## cobalt disulphide (CoS2) (space group Pa-3)
r2SCAN-L results
unit-cell volume: 170.4 Å³
number of formula units Z: 4

## Fe10CoPd (space group C2/m)
PET-OMat-S (machine-learned potential) results
unit-cell volume (24 atoms): 288.4 Å³
volume per atom: 12.02 Å³

## Sc2MgIn3 (space group Cmmm)
r2SCAN meta-GGA results
unit-cell volume: 266.6 Å³
number of atoms in the cell: 12

## LaNb2Ir2 (space group Fmmm)
HSE06 hybrid DFT results
unit-cell volume (Z = 4): 420.3 Å³
volume per atom: 21.01 Å³